| formula | symmetry | experiment | method | result |
|---|---|---|---|---|
| B2 CsBr | - | static permittivity 6.51 (298 K, at 2 MHz) | HSEsol | static relative permittivity 7.5 |
| VGaO3 | P63/mmc | - | HSE06 | calculated energy gap 2.82 eV |